Simulation summary

Q: What does r2SCAN with HSE06 band edges give for interstitial Fe in Si?
A: The E(1+/0) - E_VBM is 0.47 eV and the E_CBM - E(1+/0) is 0.68 eV.
Measurements on Si (Fd-3m) find a defect level above the valence band of 0.4 eV (single crystal, for Fe, interstitial, donor) and a defect level below the conduction band of 0.8 eV (for Fe, donor (+/0), interstitial).

Task: estimate the r²SCAN result for tetragonal Ti2WPd (P4/mmm).
Answer: bulk elastic modulus 183 GPa

Task: estimate the r²SCAN result for tetragonal YZr2Ga2 (P4/mbm).
Answer: principal EFG component Vzz at the Y site 6.61 ×10²¹ V/m², η of the EFG at Y 0.00, principal EFG component Vzz at the Zr site 6.81 ×10²¹ V/m², η of the EFG at Zr 0.32, size of the Zr NMR quadrupolar coupling CQ 29.0 MHz and highest nuclear quadrupole resonance frequency of zirconium 8.52 MHz

Task: estimate the r²SCAN result for orthorhombic Nb12WSn3 (Pmmm).
Answer: NN Nb–Nb separation 2.48 Å, NN Nb–W separation 2.87 Å and NN Nb–Sn separation 2.94 Å

Task: estimate the r2SCAN+U result for orthorhombic CeAm2O4 (Pbam) (remark: Two compounds that might be among its lowest competing phases, Ce15AmO24 (structure by analogy, space group C2, with 40 atoms in its primitive cell) and Ce5Am11O24 (structure by analogy, space group P1, with 40 atoms in its primitive cell), went uncalculated, so the energy above the hull may be too low).
Answer: convex hull distance ΔE_hull 2 meV atom⁻¹

Task: estimate the r²SCAN result for hexagonal Ce7Rh3 (P6_3mc).
Answer: ⟨q_Bader⟩(Ce) 0.77 e and ⟨q_Bader⟩(Rh) -1.80 e

Task: estimate the r2SCAN+rVV10 with HSE06 band edges result for the Si2CN4(100) [Aea2]/InSb(100) [F-43m] interface.
Answer: ΔEv (film relative to the substrate) -1.97 eV and ΔEc (film relative to the substrate) 3.71 eV

Task: estimate the r2SCAN+rVV10 result for monoclinic (NH4)2PO3F·H2O (P2_1/c).
Answer: hole effective mass along [100] 27 m₀

Task: estimate the r2SCAN+U result for triclinic VMo3O11F (P1).
Answer: volume per atom 13.0 Å3/atom

Q: What does r²SCAN give for Mg4RhCd (P4/mmm)?
A: The lowest ω_opt(Γ) (< 0 if imaginary) is 60.15 cm^-1.

Q: What does r²SCAN give for tetragonal Zr4Ru5Sn (P4/mmm)?
A: The ωp is 3.19 eV, the RMS Fermi velocity is 6.38 ×10⁵ m/s, the resistivity–mean free path product (ρλ) is 33.2 ×10⁻¹⁶ Ω m², the ħω_p,min is 1.07 eV, the maximum plasma energy ħω_p is 3.83 eV and the product of resistivity and electron mean free path along the most favourable axis is 22.9 ×10⁻¹⁶ Ω m².

Task: estimate the r2SCAN with HSE06 band edges result for a film of crystalline Cu on amorphous ZrO2, with 7 interfacial O atoms per nm² (remark: a learned potential made the glass; doubtful).
Answer: Schottky barrier to the valence band 2.308 eV

Task: estimate the r2SCAN and r2SCAN+rVV10 result for orthorhombic MgCdTe2 (Pmc2_1).
Answer: high-frequency dielectric constant 5.97, ε_ion 2.58, real part of the refractive index 2.44, birefringence δ 0.025, sub-bandgap reflectance 0.176 and electronic contribution to the polarizability 20.3 Å³ per formula unit

Q: What does r²SCAN give for RhIrCuGe (F-43m)?
A: The G is 81.3 GPa, the Young's modulus (Y) is 220 GPa, the Poisson ratio (ν) is 0.35, the density is 13.6 g cm⁻³, the bulk modulus B is 245 GPa and the Ranganathan–Ostoja-Starzewski anisotropy index is 0.19.

Task: estimate the r²SCAN result for tetragonal VRu3Si2 (P4/mmm).
Answer: bulk elastic modulus 273 GPa

Task: estimate the HSE06 result for triclinic ScZn8In7P8S8 (P1).
Answer: magnetization M 0.00 μ_B/atom